HSE06 hybrid DFT gives MnGeTeO6 (space group P312, no. 149) a calculated band gap of 3.22 eV.
r2SCAN meta-GGA predicts that RbInW2O8 (space group P-3m1, no. 164) has a nearest neighbours (W–O) of 1.74 Å, a nearest neighbours (In–O) of 2.13 Å and a nearest neighbours (Rb–O) of 3.02 Å.
r2SCAN meta-GGA predicts that FrInO2 (space group I-42d, no. 122) has a formation energy of -1.62 eV per atom.
r2SCAN meta-GGA predicts that ZrAgAl (space group P-6m2, no. 187) (uniaxial strain ∥ [0001]: +1.5%) has a lattice constant a of 4.483 Å, a lattice constant c of 3.234 Å, a density of 6.671 g/cm³, a mean distance to the nearest neighbour of 2.743 Å, a shortest distance from Ag to its first shell of neighbours of 2.588 Å and a longest distance from Ag to its first shell of neighbours of 2.588 Å.
r2SCAN with HSE06 band edges predicts that O vacancy in La3YO6 (space group R-3) (site 18f at 0.03 0.21 0.41, in the growth that favours it most) (remark: further charges may be stable) has a formation energy with Fermi level at valence band top (charge +2) of -6.56 eV, a formation energy with Fermi level at valence band top (charge +1) of -3.62 eV and a formation energy with Fermi level at valence band top (charge 0) of 0.55 eV.
DFT-LDA predicts that VMo4S4Se6 (space group P3m1, no. 156) (keeping the VSn4S4Se6 lattice) has a net magnetic moment of 0.12 μB per atom.
r2SCAN meta-GGA predicts that SrCu2Al3 (space group Cmcm) has a shear modulus of 54.4 GPa, a Young's modulus of 132 GPa, a Poisson ratio of 0.22, a density of 4.47 g/cm³, a hydrostatic bulk modulus of 76.4 GPa and a universal anisotropy index of 0.35.
r2SCAN+rVV10 predicts that monoclinic Ba3As14(010)/rhombohedral BaTiO3(11-20) has a work of separation of 0.29 J/m², a shortest distance across of 1.78 Å and an interface dipole of 0.52 eV.
r2SCAN+rVV10 gives the (111) surface of Mo3Sb5Te2 (space group I4/mmm) a surface energy of 1.33 J/m².
r2SCAN+rVV10 predicts that K3GdAt6 (space group C2, no. 5) has an energy above hull of 39 meV/atom, a density of 5.20 g/cm³ and a formation energy with spin-orbit coupling of -1.262 eV/atom.
r2SCAN + spin-orbit coupling predicts that electrons in HfRhBi (space group F-43m) (remark: The undoped crystal's own electrons and holes change the coefficient by 10 μV/K or more up to 10¹⁸ per cm³ at 600 K and up to 10¹⁹ at 900 K, and the second set's often at heavier doping and lower temperature too. Those values hang on the gap, and on giving electrons and holes the same relaxation time. HSE06 gives these bands a gap of 0.76 eV) has a Seebeck coefficient at 900 K (doping 1e+18 per cm³) of -157 μV/K, a Seebeck coefficient at 900 K (doping 1e+19 per cm³) of -301 μV/K, a Seebeck coefficient at 900 K (doping 1e+20 per cm³) of -190 μV/K and a Seebeck coefficient at 900 K (doping 1e+21 per cm³) of -146 μV/K.
DFT (PBEsol) gives CsRb2Au3Bi2 (space group R-3m, no. 166) a formation energy of -0.34 eV per atom.